Q: What does r²SCAN with HSE06 band edges give for a vanadium substitutional on tin in Sn3TiO8 (Immm) (site 2b at 0 0.5 0.5)?
A: The ZPL energy for electron capture by the +1 charge state is 2.00 eV, the Franck–Condon relaxation energy on electron trapping by the +1 charge state is 0.93 eV, the mean energy of the phonons coupled to electron capture by a center of charge +1 is 74 meV, the lower-bound Huang-Rhys factor for capture of an electron by the defect with charge +1 is 12.5 and the luminescence peak if a centre of charge +1 captures an electron radiatively is 1.07 eV.

Q: What does r²SCAN+rVV10 give for a Ge(100) [Fd-3m]/Hg2GeSe4(001) [I-4] stack?
A: The work of separation is 0.773 J m-2, the shortest nearest-neighbour distance across the interface is 2.35 Å and the dipole-induced potential shift at the interface is -0.509 eV.

Task: estimate the DFT-r2SCAN result for 119Sn Mössbauer spectroscopy of SnAg3Ca4 (Pmm2).
Answer: Sn Mössbauer shift δ (w.r.t. CaSnO3 or SnO2) 2.01 mm/s, QS(Sn) -1.16 mm/s, electric field gradient V_zz at Sn 13.8 ×10²¹ V/m² and EFG asymmetry parameter η at the Sn site 0.28

Task: estimate the r²SCAN+rVV10 shifted to the HSE06 gap result for PtPbH2F8 (C2/m).
Answer: refractive index n along [010] at λ = 589 nm 1.64, refractive index along the a axis at 589 nm 1.66 and index of refraction at 589 nm for light polarized perpendicular to the ab-plane 1.76